First-principles data

NiCu6Zn (P4/mmm), -1.5% biaxial strain in the (001) plane by SevenNet-0 (machine-learned potential) -> strain energy per atom 1.942 meV per atom, average in-plane stress (tensile positive) -1.806 GPa